Calculated properties

Q: What does DFT-HSE06 give for chalcopyrite LiInTe2 [I-42d]?
A: The calculated band gap Eg is 2.32 eV.
Experiment gives it a band gap of 1.5 eV (tetragonal, direct).

Task: estimate the DFT-PBEsol result for CHf2Mg [P6_3/mmc].
Answer: density of states within about 0.2 eV of the Fermi energy 0.654 states/eV per atom, GH 39.21 GPa, Hill-averaged Young's modulus 104.3 GPa, elastic stiffness c11 230.1 GPa, elastic stiffness c12 78.58 GPa and elastic stiffness c13 35.08 GPa

Q: What does DFT-HSE06 give for TeZr3 [Pm-3m]?
A: The calculated band gap Eg is 0.00 eV.

Task: estimate the DFT-PBEsol result for Ga2GeIn2SnTe6 [Amm2].
Answer: density of states within about 0.4 eV of the Fermi energy 0.416 states/eV per atom

Q: What does r2SCAN+rVV10 give for C21H14N2O [P21]?
A: The valence-band hole effective mass at an angle of 2° to c is 1.7 mₑ, the hole effective mass along [010] is 2.7 mₑ and the mh at 2° to the (100) plane normal is 31 mₑ.

Q: What does DFT-r2SCAN give for InPbPdPt [Cmcm]?
A: The enthalpy of formation is -0.40 eV per atom.

Task: estimate the DFT-r2SCAN result for Ti3Mn3Ge2Si [P-62m].
Answer: shortest Mn–Si bond length 2.41 Å, shortest Mn–Ge bond length 2.52 Å and shortest Ti–Ge bond length 2.68 Å

Task: estimate the DFT-r2SCAN result for GaMn5S8 [F-43m].
Answer: lightness (L*) 57, redness (a*) -9, b* coordinate in CIELAB colour space -5 and CIELAB chroma C* 10

Task: estimate the DFT-r2SCAN result for PdRh5Te8 [F-43m].
Answer: reflectivity at 450 nm 47 %, reflectivity at 550 nm 50 %, reflectivity at 633 nm 47 % and reflectivity at 650 nm 47 %

Task: estimate the DFT-r2SCAN result for Ca3HfN6Zr2(100) surface [C2/m] (N-terminated, with CaZr, N, N and CaHf beneath, from the bulk band edges).
Answer: surface electron affinity χ 2.63 eV

Task: estimate the DFT-r2SCAN result for NTi.
Answer: r2SCAN square-wire resistivity ρ (w = 8 nm, T = 300 K, any SOC correction included) 21.1 μΩ·cm, Drude relaxation time at 300 K (r2SCAN, with any spin-orbit correction) 4.8 fs, electron-phonon resistivity at 77 K in the Ziman approximation 1.19 μΩ·cm, plasma frequency ωp (r²SCAN, with any spin-orbit correction) 7.86 eV, temperature coefficient of the phonon-limited resistivity at 300 K (r2SCAN, with any spin-orbit correction) 0.435 % per K and ratio of worst-direction to best-direction resistivity in r2SCAN, after any SOC correction 1.00

Q: What does r2SCAN+rVV10 with HSE06 band edges give for the Li_Zn defect in CsTe3TmZn [Cmcm] (remark: 4f levels left out)?
A: The (-/0) level relative to the valence band maximum is 0.05 eV and the (-/0) level's depth below the conduction band minimum is 2.04 eV.

Q: What does r2SCAN+rVV10 give for Si–Ca–O–N glass (33.6 at.% Si, 9.5 at.% Ca, 17.1 at.% O and 39.8 at.% N) (remark: a learned potential made the glass)?
A: The mass density is 2.892 g/cm3, the Young's modulus is 157.622 GPa, the average number of nearest neighbors per cation is 4.496, the average bond distance is 1.955 Å and the E_form is -1.732 eV per atom.

Task: estimate the PBE0 result for Hf_Al-Y_Al in AlN.
Answer: E_bind (Hf_Al[+] + Y_Al[0] ⇌ (Hf_Al–Y_Al)[+], energy released on pairing) 0.00 eV, E_bind (Hf_Al[0] + Y_Al[0] ⇌ (Hf_Al–Y_Al)[0], energy released on pairing) 0.41 eV and E_bind (Hf_Al[-] + Y_Al[0] ⇌ (Hf_Al–Y_Al)[-], energy released on pairing) 0.68 eV

Q: What does r2SCAN+rVV10 give for BiCa2SbZn [Cmc2_1]?
A: The maximum phonon wavenumber is 245 cm⁻¹, the mean phonon frequency is 124 cm⁻¹, the Debye temperature ΘD based on the mean phonon frequency ⟨ω⟩ is 237 K, the width of the largest phonon bandgap is 0 cm⁻¹, the zero-point energy (ZPE) is 23.0 meV per atom and the specific heat capacity at constant volume cV (T = 298 K) is 0.253 J/(g K).

Q: What does r2SCAN+U give for F6MnSi [R-3]?
A: The Pugh ratio (K/G) is 0.93, the longitudinal elastic wave velocity (vl) is 4.36 km s⁻¹, the transverse elastic wave velocity vt is 2.89 km s⁻¹, the Debye velocity is 3.17 km s⁻¹, the θ_Debye is 412 K and the minimum lattice thermal conductivity is 1.1 W/(m K).